crystal & symmetry & system & method & remark & result & experiment \\
\hline
Cs₂USCl₅ & I4mm & - & r2SCAN+U shifted to the HSE06 gap & - & refractive index at long wavelengths 1.81; electronic permittivity 3.27; refractive index at 589 nm 1.87; birefringence at long wavelengths 0.143; birefringence at 589 nm 0.189; Abbe number 16 & - \\
HfNH & F4̄3m & - & r2SCAN meta-GGA & - & vibrational free energy (50 K) 115 meV/atom; vibrational free energy (100 K) 113 meV/atom; vibrational free energy (200 K) 105 meV/atom; vibrational free energy (298 K) 92 meV/atom; vibrational free energy (600 K) 24 meV/atom; vibrational free energy (1000 K) -114 meV/atom & - \\
HfO2 & Pca21 & Mg on Hf's site, in the growth that favours it most & r2SCAN with HSE06 band edges & - & formation energy with Fermi level in mid gap -0.39 eV & - \\
HfTiFe₂Ir₂Al₂ & P4̄m2 & - & r2SCAN meta-GGA & - & field gradient's asymmetry (Hf) 0.00; field gradient Vzz (Ti) 0.047 ×10²¹ V/m²; field gradient's asymmetry (Ti) 0.00 & - \\
zinc-blende ZnS & - & Asᵢ migration, charge state -1 & r2SCAN meta-GGA & this method missed its lab check & migration barrier (in all three dimensions) 0.59 eV & - \\
La₂HfN₂Se₂ & I4/mmm & free carriers (electrons) & HSE06 + SOC & - & Seebeck coefficient at 300 K (doping 1e+18 per cm³) -470 μV/K; Seebeck coefficient at 300 K (doping 1e+19 per cm³) -273 μV/K; Seebeck coefficient at 300 K (doping 1e+20 per cm³) -96 μV/K; Seebeck coefficient at 300 K (doping 1e+21 per cm³) -31 μV/K & - \\
UFe2B6 & Immm & neutral B interstitial, 27-atom cell, from the pure elements & DFT (PBEsol) & - & defect formation energy 3.29 eV & - \\
Sc3Cu & Pnma & (021) surface & r2SCAN meta-GGA & - & work function 3.59 eV & - \\
AgTa(PO₄)₂ & C2/m & - & GW (G0W0@r2SCAN) & - & theoretical least direct gap 5.25 eV; quasiparticle weight at valence top 0.79; quasiparticle weight at conduction bottom 0.81; theoretical band gap with spin-orbit coupling 5.11 eV; theoretical least direct gap with spin-orbit coupling 5.12 eV & - \\
Mn₃Br₇Cl & P3m1 & - & r2SCAN+U+rVV10 & - & energy of formation -1.01 eV/atom & - \\
Mg₂NbN₃ & C2/c & Li dopant on a Mg site & r2SCAN with HSE06 band edges & - & transition level above valence band (0/-1) 0.02 eV; transition level below conduction band (0/-1) 2.29 eV & - \\
Cr₂GaC(112̄0) slab & R3̄m & 7.1 Å film & HSE12 & - & theoretical band gap 0.00 eV & bulk Cr2GaC (Cr2AlC type, P63/mmc): band gap 0 eV (a metal, no gap) \\
SrAg₂PdCl₆ & P1 & - & r2SCAN+rVV10 & - & hole mass (at 6° from a) 1.7 m_e; hole mass (at 12° from the normal to the ac plane) 5.6 m_e; hole mass (at 15° from the normal to the ab plane) 19 m_e & - \\
KBC4N4 & I41/a & - & r2SCAN meta-GGA & - & quadrupole coupling size (N) 4.32 MHz; highest NQR line (N) 3.27 MHz & - \\
SrCaGe(001)/Ta₃N₅(001) interface & - & - & r2SCAN+rVV10 & - & work of separation 1.95 J/m²; shortest distance across 2.15 Å; interface dipole -0.690 eV & - \\
C₁₄H₂₀Cl₂N₂Na₂O₇S₂ & C2 & - & r2SCAN+rVV10 & - & nearest neighbours (Na–O) 2.31 Å & - \\
Sr₃Au₄In₂ & C2/m & - & r2SCAN meta-GGA & - & theoretical band gap 0.00 eV & - \\
Y₅PdSe₄ & C2/m & - & r2SCAN meta-GGA & - & elastic constant (C11) 117 GPa; elastic constant (C12) 64.1 GPa; elastic constant (C13) 42.2 GPa; elastic constant (C22) 128 GPa; elastic constant (C23) 36.6 GPa; elastic constant (C33) 135 GPa & - \\
Ti3InN & Pm-3m & +1.5% uniaxial strain along [001] & r2SCAN meta-GGA & - & volume 14.6 Å³/atom & - \\
KErTe₂(101̄4)/cubic CdSe(110) & - & - & r2SCAN+rVV10 with HSE06 band edges & 4f levels left out & valence offset (film less substrate) 1.08 eV; conduction offset (film less substrate) 1.33 eV & - \\
Mg₃ZnSe₄ & R3̄m & - & HSEsol & - & theoretical band gap 1.69 eV & - \\
ZnSiN₂ & R3̄m & - & PET-OMAD-S+D3(BJ) (machine-learned potential) & - & energy of formation -0.64 eV/atom & - \\
LaNi₂Si₂ & I4/mmm & - & r2SCAN meta-GGA & - & resistivity at 300 K of a square wire 8 nm wide in r2SCAN, with any correction for spin-orbit coupling 26.8 μΩ cm; Drude lifetime of the electrons at 300 K in r2SCAN, with any correction for spin-orbit coupling 8.6 fs; phonon-limited resistivity at 77 K by Ziman's formula 4.40 μΩ cm; plasma energy in r2SCAN, with any correction for spin-orbit coupling 4.64 eV; rise of the phonon-limited resistivity with temperature at 300 K in r2SCAN, with any correction for spin-orbit coupling 0.363 % per K; ratio of the highest to the lowest resistivity by direction in r2SCAN, with any correction for spin-orbit coupling 1.72 & - \\
InSn₄Te₂ & R3m & - & r2SCAN meta-GGA & - & density 5.65 g/cm³; energy above competing phases 34 meV/atom; cohesive energy 3.03 eV/atom & - \\
Y₂InSn & P2₁/m & - & r2SCAN meta-GGA & - & elastic constant (C11) 134 GPa; elastic constant (C12) 31.5 GPa; elastic constant (C13) 38.9 GPa; elastic constant (C22) 120 GPa; elastic constant (C23) 48.7 GPa; elastic constant (C33) 105 GPa & - \\
Sc₅RhPt₂ & Pbam & - & r2SCAN meta-GGA & - & states at the Fermi level per eV per atom of its element (Sc 3d) 0.73; states at the Fermi level per eV per atom of its element (Rh 4d) 0.16; states at the Fermi level per eV per atom of its element (Pt 5d) 0.15 & - \\
NaErP₂S₆ & P1̄ & - & r2SCAN meta-GGA & - & mean electron mass 1.10 m_e & - \\
Ba₂Zn₂Sb₂O & P6₃/mmc & - & r2SCAN+rVV10 and r2SCAN & - & electron Frohlich coupling 0.578; electron polaron binding 16 meV; electron polaron mass 0.31 m_e; hole Frohlich coupling 0.512; hole polaron binding 14 meV; hole polaron mass 0.35 m_e & - \\
Y₃AuAl₃Si₂(101̄0) slab & P6̄2m & 6.0 Å film & mBEEF & doubtful & work function 3.07 eV & - \\
monolayer MoS2 on Bi(0001) & - & - & r2SCAN+rVV10 & - & unrelaxed work of separation 0.300 J/m²; spacing 3.19 Å; work function of the contact 4.25 eV; change of vacuum level on adding the sheet 0.197 eV & - \\
Ta₂Nb₃C₂N₃ & P6̄m2 & on the lattice of Ta2Mo3C2N3 & DFT (PBEsol) & - & density of states within about 0.2 eV of the Fermi level 0.393 states/eV per atom & - \\
YBiO4 & C2/c & - & r2SCAN+rVV10 & - & theoretical band gap 1.43 eV & - \\